[PBEsol+SOC] L21 Ni₂MgSb: plasma energy = 5.6 eV, root mean square Fermi speed = 0.64 ×10⁶ m/s, states of both spins at Fermi level = 0.42 per eV per atom, electron phonon coupling lambda = 0.54, transport electron phonon coupling = 0.62, phonon energy below which half of the transport coupling lies = 8.7 meV
[r²SCAN] Sc3Ru2Pd in P4/mmm: plasma energy = 4.8 eV, root mean square Fermi speed = 0.63 ×10⁶ m/s, states of both spins at Fermi level = 0.37 per eV per atom, electron phonon coupling lambda = 0.16, transport electron phonon coupling = 0.15, phonon energy below which half of the transport coupling lies = 19 meV
[r²SCAN] CdHo₂Ge₂ in P4/mbm, tetragonal: plasma energy = 3.0 eV, root mean square Fermi speed = 0.53 ×10⁶ m/s, coupling weighted logarithmic mean phonon energy = 12 meV, coupling weighted root mean square phonon energy = 15 meV, lambda times mean square phonon energy = 65 meV², phonon energy below which half of lambda lies = 13 meV
[r²SCAN] Ir₃VY₂ in R3̄m, rhombohedral: plasma energy = 4.6 eV, root mean square Fermi speed = 0.51 ×10⁶ m/s, coupling weighted logarithmic mean phonon energy = 18 meV, coupling weighted root mean square phonon energy = 21 meV, lambda times mean square phonon energy = 140 meV², phonon energy below which half of lambda lies = 18 meV
[r²SCAN] BiZrSc in P4/nmm, tetragonal: plasma energy = 3.3 eV, root mean square Fermi speed = 0.34 ×10⁶ m/s, states of both spins at Fermi level = 0.86 per eV per atom, electron phonon coupling lambda = 0.46, transport electron phonon coupling = 0.48, phonon energy below which half of the transport coupling lies = 18 meV
[PBEsol] manganese distannide (MnSn₂) in I4/mcm, tetragonal: plasma energy (carriers by spin, each) = 2.0 eV, states at Fermi level (carriers by spin, each) = 0.28 per eV per atom, electron phonon coupling lambda (carriers by spin, each) = 0.39, transport electron phonon coupling (carriers by spin, each) = 0.39
[r²SCAN] AlCo₂Si₂ in P3̄m1, trigonal: plasma energy = 4.5 eV, root mean square Fermi speed = 0.58 ×10⁶ m/s, coupling weighted logarithmic mean phonon energy = 30 meV, coupling weighted root mean square phonon energy = 34 meV, lambda times mean square phonon energy = 190 meV², phonon energy below which half of lambda lies = 32 meV
[PBEsol+SOC] Mo₃W in Fm3̄m, cubic: plasma energy = 7.3 eV, root mean square Fermi speed = 0.75 ×10⁶ m/s, states of both spins at Fermi level = 0.56 per eV per atom, electron phonon coupling lambda = 0.38, transport electron phonon coupling = 0.36, phonon energy below which half of the transport coupling lies = 23 meV
[r²SCAN] Zr3Ga5 in Cmcm: plasma energy = 3.1 eV, root mean square Fermi speed = 0.44 ×10⁶ m/s, coupling weighted logarithmic mean phonon energy = 16 meV, coupling weighted root mean square phonon energy = 18 meV, lambda times mean square phonon energy = 110 meV², phonon energy below which half of lambda lies = 16 meV
[PBEsol+SOC] Ni2ZrSn in Fm-3m: plasma energy = 3.9 eV, root mean square Fermi speed = 0.42 ×10⁶ m/s, coupling weighted logarithmic mean phonon energy = 8.1 meV, coupling weighted root mean square phonon energy = 11 meV, lambda times mean square phonon energy = 85 meV², phonon energy below which half of lambda lies = 7.7 meV
[r²SCAN] AlB2-type tantalum diboride in P6/mmm, hexagonal: plasma energy = 9.3 eV, root mean square Fermi speed = 0.99 ×10⁶ m/s, coupling weighted logarithmic mean phonon energy = 19 meV, coupling weighted root mean square phonon energy = 39 meV, lambda times mean square phonon energy = 1700 meV², phonon energy below which half of lambda lies = 16 meV
[r²SCAN] Pd₅Ca in P6/mmm, hexagonal: plasma energy (a) = 4.6 eV, plasma energy (c) = 5.7 eV